DFT results

tetragonal ordered CdGe0.5Si0.5As2 (space group I-4, No. 82) was studied in r²SCAN+rVV10, where its r2SCAN phonon thermal conductivity in the a direction at room temperature from Boltzmann transport theory equals 7.11 W/m·K, its BTE-calculated b-direction phonon thermal conductivity κph at room temperature in r2SCAN equals 7.11 W/m·K, its κL along c at room temperature (r2SCAN-BTE) equals 6.40 W/m·K, its κ-weighted median phonon MFP (r2SCAN, BTE, 300 K) equals 215.3 nm, its average lattice thermal conductivity κL at room temperature without isotope scattering (Boltzmann transport equation, r2SCAN) equals 6.97 W/m·K and its relative weight of four-phonon processes in the scattering of heat-conducting phonons at room temperature (r2SCAN Boltzmann transport) equals 14.8 %.